Computed values

## Sc4CuGaO (Cmcm, orthorhombic)
r2SCAN results
450 nm reflectance: 49 %
550 nm reflectance: 52 %
633 nm reflectance: 55 %
650 nm reflectance: 55 %

## ZrAu2Zn (Pmmn, orthorhombic)
r2SCAN results
mean Bader effective charge Q_B of Zr: 1.80 e
mean Bader effective charge Q_B of Au: -1.07 e
mean Bader effective charge Q_B of Zn: 0.35 e

## Na2UTeO7 (Ama2, orthorhombic)
r2SCAN results
maximum e_33 over all directions: 0.48 C/m2
maximum longitudinal piezoelectric strain constant: 4.2 pC/N
maximum shear piezoelectric coefficient d: 6.0 pC/N
longitudinal piezoelectric g constant maximised over direction: 38.1 mV m/N
maximum piezoelectric coupling k² for the thickness mode: 2.0 %
k²_max (thickness-shear mode): 1.2 %

## Eu5Si3 (I4/mcm, tetragonal)
r2SCAN results
remark: metallic, and in good metals electrons carry most of the heat
K/μ: 1.47
longitudinal sound velocity v_L: 3.47 km/s
transverse speed of sound: 2.07 km/s
mean sound velocity v_m: 2.30 km/s
θ_Debye: 225 K
κ_min: 0.46 W/mK

## wurtzite AlN (P63mc, hexagonal), pair made of a Ga atom occupying an Al lattice site and H at an interstitial site
HSE06 results
remark: shallow levels aren't counted
highest stable charge state: 1 e
lowest stable net charge: -1 e

## Tl3Mn2ScSe6 (C2/m)
r2SCAN results
Mn-site V_zz: 0.44 ×10²¹ V/m²
η_Q(Mn): 0.41
Mn quadrupolar coupling magnitude: 3.48 MHz
maximum manganese nuclear quadrupole resonance (NQR) frequency: 1.01 MHz
Sc-site V_zz: 0.72 ×10²¹ V/m²
η_Q(Sc): 0.74

## CsSmGeSe4 (P212121, orthorhombic), on the r2SCAN+rVV10 structure
r²SCANh results
remark: 4f levels left out
calculated direct gap E_g^dir: 2.68 eV
measured: band gap = 2.2 eV (orthorhombic)

## CsCl-type KF, O atom occupying a F lattice site, 1 in 16
mBJ results
net μ_spin per cell: 1 Bohr magnetons
maximum local spin moment: 0.899 Bohr magnetons